| Crystal | Symmetry | Method | Result |
|---|---|---|---|
| F8SeSi | P-1 | r²SCAN+rVV10 | cell volume V 531.2 Å³; number of formula units Z 4 |
| Co2NZr6 | C2/m | r²SCAN | cell volume V (18 atoms) 323.3 Å³; volume per atom 17.96 Å³ |